Simulation summary

r2SCAN meta-GGA predicts that Bi replacing Sc (site 2 of 2) in scandium hafnium zirconium nitride Sc3Hf2ZrN6 (C2/m) (site fraction 1/12) has a substitution energy E_sub of 8.36 eV.

HSE06 hybrid DFT predicts that Cd replacing In in intermetallic Hf6PdIn2 (P-62m) (site fraction 1/6) has a substitution energy E_sub of 0.87 eV.

r2SCAN+SOC predicts that S replacing As (site 1 of 5) in In7As5Sb2 (Cm) (site fraction 1/15) (remark: doubtful: it includes the strain energy of another functional's geometry) has a substitution energy E_sub of -0.06 eV.

DFT (PBEsol) predicts that Sb substituting for Pb (site 2 of 3) in Pb4SeTe3 (Pmmm) (1 in 16) (remark: doubtful) has a substitution energy E_sub of 0.92 eV.

DFT (PBEsol) predicts that Co replacing Mn (3-fold site) in manganese carbide Mn23C6 (Fm-3m) (site fraction 1/23) (remark: doubtful) has a substitution energy E_sub of 0.29 eV.

HSE06 hybrid DFT predicts that I replacing Cl (site 3 of 4) in strontium chloride SrCl4 (P-1) (site fraction 1/24) (remark: doubtful: it includes the strain energy of another functional's geometry) has a substitution energy E_sub of -0.38 eV.

DFT (PBEsol) predicts that Li replacing In in antiperovskite Sc3InN (Pm-3m) (site fraction 1/8) has a substitution energy E_sub of 2.39 eV.

r2SCAN meta-GGA gives Pb replacing Al in γ-TiAl (P4/mmm) (site fraction 1/16) a substitution energy E_sub of 1.01 eV.

r2SCAN-L predicts that As replacing Se (site 2 of 5) in tantalum tin selenide TaSn4Se10 (P-3m1) (site fraction 1/30) (remark: doubtful: it includes the strain energy of another functional's geometry) has a substitution energy E_sub of 1.59 eV.

r2SCAN+rVV10 predicts that Pb replacing Ga (site 1 of 5) in ordered In0.375Ga0.625P0.25As0.75 (P1) (site fraction 1/10) (remark: doubtful) has a substitution energy E_sub of 1.56 eV.

r2SCAN+rVV10 predicts that Zr replacing Ti in titanium nickel telluride TiNi2Te3 (P2_1/m) (site fraction 1/4) has a substitution energy E_sub of -0.37 eV.

r2SCAN meta-GGA predicts that Re replacing Zn in sphalerite (ZnS) (site fraction 1/16) has a substitution energy E_sub of 5.06 eV.

PET-MAD-S 1.6 (machine-learned potential) gives C replacing Si (site 1 of 7) in ordered Sn0.25Ge0.3125Si0.4375 (Cm) (site fraction 1/14) a substitution energy E_sub of 2.12 eV.

MACE-MPA-0 (machine-learned potential) predicts that Bi replacing Si in hafnium tungsten silicide HfWSi (Pnma) (site fraction 1/8) has a substitution energy E_sub of 3.72 eV.

DFT-LDA predicts that Sn replacing Ge (site 1 of 2) in Si3CGe2 (P3m1) (site fraction 1/8) (remark: doubtful: it includes the strain energy of another functional's geometry) has a substitution energy E_sub of 1.09 eV.

HSE06 hybrid DFT gives Cu replacing Ga in chalcopyrite AgGaSe2 (I-42d) (site fraction 1/8) (remark: doubtful) a substitution energy E_sub of 2.74 eV.